Calculated properties

Compound	Symmetry	Theory	Result
monoclinic Rh₃PdBi₈	C2/m, monoclinic	PET-MAD-S 1.6 (machine-learned potential)	volume of the conventional unit cell (Z = 2) 603.5 Å³
famatinite Cu3SbS4	I-42m	r²SCAN+rVV10	cell volume V 305.9 Å³; number of formula units Z 2
Zn2CdHgS3Se	Pm	vdW-DF3-opt2	conventional cell volume 186.4 Å³; number of formula units Z 1; volume per atom 23.30 Å³
BaAlSiH	P3m1	r2SCAN meta-GGA	unit cell volume 84.69 Å³; number of atoms in the cell 4
rhombohedral Bi₂Ag₃RbCs₂	R-3m, rhombohedral	r²SCAN+rVV10	conventional cell volume (hexagonal axes) 879.1 Å³; number of atoms in the cell 24
hexagonal Pt₃C	P6₃22, hexagonal	r2SCAN meta-GGA	cell volume 108.3 Å³; number of atoms in the cell 8
triclinic Al₂ZnS₄	P1, triclinic	r2SCAN meta-GGA	unit cell volume 292.7 Å³; number of atoms in the cell 14
orthorhombic AlRu₄Nb₃	Cmmm, orthorhombic	DFT (PBEsol)	unit cell volume 237.9 Å³; number of formula units Z 2; volume per atom 14.87 Å³